Simulation summary

compound  symmetry  theory  result
CaTiNi2  P4/mmm  r²SCAN  energy above hull (E_hull) 131 meV/atom; cohesive energy of the solid 4.22 eV/atom; DOS at E_F 0.69 per eV per atom; γ_band 6.48 mJ/(mol K²); density 5.24 g/cm^3
Na2RhO3  C2/m  r²SCAN  energy above hull (E_hull) 0.0 meV/atom; cohesive energy of the solid 4.09 eV/atom; DOS at E_F 0.14 per eV per atom; γ_band 1.92 mJ/(mol K²); density 4.93 g/cm^3
ZrPdAl  Pnma  r²SCAN  energy above hull (E_hull) 58 meV/atom; cohesive energy of the solid 5.20 eV/atom; DOS at E_F 0.65 per eV per atom; γ_band 4.59 mJ/(mol K²); density 7.07 g/cm^3
Na2ZrSnSe4  P2/m  r²SCAN+rVV10  energy above hull (E_hull) 32 meV/atom; cohesive energy of the solid 4.06 eV/atom; DOS at E_F 0.08 per eV per atom; γ_band 1.52 mJ/(mol K²); density 4.85 g/cm^3; DFT+SOC formation energy -1.242 eV/atom
NiPSe  P21/c  r²SCAN  energy above hull (E_hull) 49 meV/atom; cohesive energy of the solid 3.85 eV/atom; DOS at E_F 0.52 per eV per atom; γ_band 3.66 mJ/(mol K²); density 5.86 g/cm^3
La2Co3Si5  Ibam  r²SCAN  energy above hull (E_hull) 40 meV/atom; cohesive energy of the solid 5.16 eV/atom; DOS at E_F 0.52 per eV per atom; γ_band 12.2 mJ/(mol K²); density 6.12 g/cm^3
Sc3Pd4Zn2  C2/m  r²SCAN  energy above hull (E_hull) 34 meV/atom; cohesive energy of the solid 4.27 eV/atom; DOS at E_F 0.46 per eV per atom; γ_band 9.81 mJ/(mol K²); density 7.58 g/cm^3
Sc4RhCu2Ga  R-3m  r²SCAN  energy above hull (E_hull) 0.0 meV/atom; cohesive energy of the solid 4.61 eV/atom; DOS at E_F 0.59 per eV per atom; γ_band 11.20 mJ/(mol K²); density 5.75 g/cm^3
HfIr2Zn  Fm-3m  r²SCAN  energy above hull (E_hull) 0.0 meV/atom; cohesive energy of the solid 6.32 eV/atom; DOS at E_F 0.08 per eV per atom; γ_band 0.72 mJ/(mol K²); density 16.94 g/cm^3; DFT+SOC formation energy -0.792 eV/atom
HfCuBi  Pmma  r²SCAN+rVV10  energy above hull (E_hull) 41 meV/atom; cohesive energy of the solid 4.63 eV/atom; DOS at E_F 0.51 per eV per atom; γ_band 3.60 mJ/(mol K²); density 11.14 g/cm^3; DFT+SOC formation energy -0.159 eV/atom
Au5SnGe  P4/mmm  r²SCAN  energy above hull (E_hull) 97 meV/atom; cohesive energy of the solid 3.40 eV/atom; DOS at E_F 0.33 per eV per atom; γ_band 5.46 mJ/(mol K²); density 14.49 g/cm^3; DFT+SOC formation energy 0.071 eV/atom
Y3Zn4Si4  Immm  r²SCAN  energy above hull (E_hull) 7 meV/atom; cohesive energy of the solid 3.96 eV/atom; DOS at E_F 0.26 per eV per atom; γ_band 6.7 mJ/(mol K²); density 5.28 g/cm^3
Sc5TiC4  C2/m  r²SCAN  energy above hull (E_hull) 61 meV/atom; cohesive energy of the solid 6.15 eV/atom; DOS at E_F 0.20 per eV per atom; γ_band 4.8 mJ/(mol K²); density 3.57 g/cm^3
Zr6CoRh2  Amm2  r²SCAN  energy above hull (E_hull) 63 meV/atom; cohesive energy of the solid 5.93 eV/atom; DOS at E_F 0.84 per eV per atom; γ_band 17.82 mJ/(mol K²); density 7.72 g/cm^3
TiMnPt6  P63/mmc  r²SCAN  energy above hull (E_hull) 43 meV/atom; cohesive energy of the solid 5.95 eV/atom; DOS at E_F 0.80 per eV per atom; γ_band 15.12 mJ/(mol K²); density 17.59 g/cm^3; DFT+SOC formation energy -0.683 eV/atom
Ti8In2Sb  C2/m  r²SCAN  energy above hull (E_hull) 33 meV/atom; cohesive energy of the solid 4.34 eV/atom; DOS at E_F 0.50 per eV per atom; γ_band 13.0 mJ/(mol K²); density 6.06 g/cm^3; DFT+SOC formation energy -0.263 eV/atom
BaTiCuAs2  I-4m2  r²SCAN  energy above hull (E_hull) 0.0 meV/atom; cohesive energy of the solid 4.24 eV/atom; DOS at E_F 0.59 per eV per atom; γ_band 7.00 mJ/(mol K²); density 5.86 g/cm^3
EuIn2Pb  P4/mmm  r²SCAN  energy above hull (E_hull) 10 meV/atom; cohesive energy of the solid 2.93 eV/atom; DOS at E_F 0.55 per eV per atom; γ_band 5.24 mJ/(mol K²); density 8.92 g/cm^3; DFT+SOC formation energy -0.495 eV/atom
MgSn5  C2/m  r²SCAN  energy above hull (E_hull) 218 meV/atom; cohesive energy of the solid 2.85 eV/atom; DOS at E_F 0.51 per eV per atom; γ_band 7.20 mJ/(mol K²); density 6.57 g/cm^3; DFT+SOC formation energy 0.158 eV/atom
Pd3Ag4Au  Immm  r²SCAN  energy above hull (E_hull) 46 meV/atom; cohesive energy of the solid 3.45 eV/atom; DOS at E_F 0.30 per eV per atom; γ_band 5.60 mJ/(mol K²); density 11.98 g/cm^3; DFT+SOC formation energy -0.053 eV/atom
YAu8In2  C2/m  r²SCAN  energy above hull (E_hull) 39 meV/atom; cohesive energy of the solid 3.65 eV/atom; DOS at E_F 0.30 per eV per atom; γ_band 7.9 mJ/(mol K²); density 14.63 g/cm^3; DFT+SOC formation energy -0.351 eV/atom
HfTiZn2  P4/mmm  r²SCAN  energy above hull (E_hull) 24 meV/atom; cohesive energy of the solid 3.73 eV/atom; DOS at E_F 0.24 per eV per atom; γ_band 2.24 mJ/(mol K²); density 9.03 g/cm^3; DFT+SOC formation energy -0.230 eV/atom
ZrCuZn  Immm  r²SCAN  energy above hull (E_hull) 49 meV/atom; cohesive energy of the solid 3.92 eV/atom; DOS at E_F 0.53 per eV per atom; γ_band 3.75 mJ/(mol K²); density 7.71 g/cm^3
SrNi4P2  R-3m  r²SCAN  energy above hull (E_hull) 69 meV/atom; cohesive energy of the solid 4.52 eV/atom; DOS at E_F 0.55 per eV per atom; γ_band 9.10 mJ/(mol K²); density 6.33 g/cm^3
La2Rh3PtAs4  P-4m2  r²SCAN  energy above hull (E_hull) 34 meV/atom; cohesive energy of the solid 5.18 eV/atom; DOS at E_F 0.57 per eV per atom; γ_band 13.4 mJ/(mol K²); density 9.52 g/cm^3; DFT+SOC formation energy -1.043 eV/atom
YMn4Ge6  I-42m  r²SCAN  energy above hull (E_hull) 189 meV/atom; cohesive energy of the solid 3.80 eV/atom; DOS at E_F 0.30 per eV per atom; γ_band 7.7 mJ/(mol K²); density 6.73 g/cm^3
Ca6Cu2Sn7  C2/m  r²SCAN  energy above hull (E_hull) 0.0 meV/atom; cohesive energy of the solid 3.49 eV/atom; DOS at E_F 0.27 per eV per atom; γ_band 9.6 mJ/(mol K²); density 4.98 g/cm^3; DFT+SOC formation energy -0.618 eV/atom
Ir2CuGa  Fm-3m  r²SCAN  energy above hull (E_hull) 75 meV/atom; cohesive energy of the solid 5.41 eV/atom; DOS at E_F 0.90 per eV per atom; γ_band 8.52 mJ/(mol K²); density 16.14 g/cm^3; DFT+SOC formation energy -0.146 eV/atom
VCr3  Fm-3m  r²SCAN  energy above hull (E_hull) 37 meV/atom; cohesive energy of the solid 3.75 eV/atom; DOS at E_F 0.61 per eV per atom; γ_band 5.72 mJ/(mol K²); density 6.70 g/cm^3
YMg5In6  Immm  r²SCAN  energy above hull (E_hull) 29 meV/atom; cohesive energy of the solid 2.49 eV/atom; DOS at E_F 0.39 per eV per atom; γ_band 11.2 mJ/(mol K²); density 5.35 g/cm^3
BaAg5  F-43m  r²SCAN  energy above hull (E_hull) 64 meV/atom; cohesive energy of the solid 2.83 eV/atom; DOS at E_F 0.66 per eV per atom; γ_band 9.30 mJ/(mol K²); density 8.54 g/cm^3
Zr3Sn  Pmmn  r²SCAN  energy above hull (E_hull) 46 meV/atom; cohesive energy of the solid 5.46 eV/atom; DOS at E_F 0.76 per eV per atom; γ_band 7.12 mJ/(mol K²); density 7.26 g/cm^3; DFT+SOC formation energy -0.377 eV/atom